First-principles data

ScPdPtCu [I4̄m2] was studied in DFT-r2SCAN, where its colour CIELAB (L*) equals 79, its colour CIELAB (a*) equals 3, its colour CIELAB (b*) equals 3 and its colour CIELAB (C*) equals 5. CaSc₅S₆ [C2/m] was studied in DFT-r2SCAN, where its colour CIELAB (L*) equals 78, its colour CIELAB (a*) equals 0.00, its colour CIELAB (b*) equals 73 and its colour CIELAB (C*) equals 73. Within DFT-r2SCAN, Zr₄CuAs [P4/mcc] is found to have a colour CIELAB (L*) of 81, a colour CIELAB (a*) of -2, a colour CIELAB (b*) of 8 and a colour CIELAB (C*) of 9. LaPdAgAu [R3m] was studied in DFT-r2SCAN, where its colour CIELAB (L*) equals 75, its colour CIELAB (a*) equals 3, its colour CIELAB (b*) equals 2 and its colour CIELAB (C*) equals 3. Within DFT-r2SCAN, LuPtP [P6̄m2] is found to have a colour CIELAB (L*) of 72, a colour CIELAB (a*) of 1, a colour CIELAB (b*) of 6 and a colour CIELAB (C*) of 6. Within DFT-r2SCAN, SrAu₉Zn₃ [C2/m] is found to have a colour CIELAB (L*) of 88, a colour CIELAB (a*) of -1, a colour CIELAB (b*) of 8 and a colour CIELAB (C*) of 8. Within DFT-r2SCAN, ordered SrAg₂In₀.₅Al₁.₅ [P4̄m2] is found to have a colour CIELAB (L*) of 88, a colour CIELAB (a*) of -2, a colour CIELAB (b*) of 7 and a colour CIELAB (C*) of 7. Within DFT-r2SCAN, BaMg₂Zn₃ [Cmcm] is found to have a colour CIELAB (L*) of 86, a colour CIELAB (a*) of 0.00, a colour CIELAB (b*) of 0.00 and a colour CIELAB (C*) of 0.00.